{"formula": "Li2MgSi", "sg": "P-43m, no. 215", "xc": "r2SCAN with spin–orbit coupling", "valence-band spin splitting [meV]": 0.00, "CB split-off energy [eV]": 0.007, "energy separation of the spin-split conduction bands [meV]": 0.00}